DFT results

## tetragonal Ta4Ir (I4/m, No. 87), Co atom occupying an Ir lattice site (Co_Ir), sublattice concentration 1/5
r²SCAN results
substitution energy: 1.87 eV

## orthorhombic Cr5MnRh6 (Cmmm, No. 65), Cu atom occupying a Cr lattice site (Cu_Cr) (site 3 of 3), sublattice concentration 1/15
PBEsol results
remark: not the ground state; doubtful
substitution energy: 0.05 eV

## orthorhombic ordered Ga0.75Al0.25P0.5Sb0.5 (Cmm2, No. 35), B atom occupying a Ga lattice site (B_Ga) (site 2 of 2), sublattice concentration 1/12
HSE06 results
remark: doubtful: it includes the strain energy of another functional's geometry
substitution energy: 1.63 eV

## delta′-NbN (P63/mmc), Co substituting for Nb, 1 in 24
PET-OMat-S (machine-learned potential) results
substitution energy: 3.09 eV